DFT results

r2SCAN gives ZnSr4O5 in Pca21, orthorhombic a unit-cell volume of 648.0 Å³ and a number of formula units Z of 4. r2SCAN+rVV10 predicts that CsRuC3N3 in P4bm, tetragonal has a unit-cell volume (Z = 2) of 279.8 Å³.